Calculated properties

gallium monophosphide (GaP), pressure: 4 GPa
functional: PBEsol
remark: doubtful
Grüneisen γ(300 K): 0.563
measured: GaP (F-43m) at ambient pressure: Grüneisen parameter 0.76 (high-temperature value, thermal expansion)

fluorite cadmium difluoride (space group Fm-3m)
functional: PBEsol
remark: doubtful
Grüneisen γ(300 K): 2.029
measured: Grüneisen parameter 2.45

cubic elemental lithium (Li) (space group Fm-3m)
functional: PBEsol
remark: doubtful
Grüneisen γ(300 K): 0.808
measured: Li (Im-3m): Grüneisen parameter 0.81